First-principles data

crystal	symmetry	system	functional	remark	result
scheelite LuNbO$_{4}$	-	Lu vacancy	HSE06	further charges may be stable	transition level below conduction band (+3/+2) 4.65 eV; transition level below conduction band (+2/+1) 4.11 eV; transition level above valence band (+1/-1) 1.34 eV; transition level below conduction band (+1/-1) 4.01 eV
Sr2MgUO6	P21/c	Mg vacancy	r2SCAN with HSE06 band edges	further charges may be stable	transition level below conduction band (+2/+1) 3.29 eV; transition level above valence band (+1/-1) 0.95 eV; transition level below conduction band (+1/-1) 3.08 eV; transition level above valence band (-1/-2) 1.11 eV; transition level below conduction band (-1/-2) 2.92 eV